DFT results

With r²SCAN + SOC, we obtain for RhV3O9 [C2/c, monoclinic] (remark: The undoped crystal's own electrons and holes change the coefficient by 10 μV/K or more up to 10¹⁹ per cm³ at 900 K, and the second set's often at heavier doping and lower temperature too. Those values, of which some even have their sign reversed, hang on the gap, and on giving electrons and holes the same relaxation time. r2SCAN usually makes a gap too narrow. HSE06 gives these bands a gap of 2.19 eV) a undoped carriers of each sign (600 K) of 3.8e+16 per cm³ and a undoped carriers of each sign (900 K) of 1.7e+18 per cm³.